N3S4Br3 [P21/m] | r2SCAN+D4 | E_form: 0.30 eV per atom
In2PAs [R-3m] | PBEsol | theoretical density: 6.500 g/cm^3 | nearest-neighbor distance averaged over all atoms: 2.756 angstrom | a: 3.909 angstrom | unit-cell parameter c: 19.43 angstrom | ⟨d⟩ from the In site to its 6 NNs: 2.778 angstrom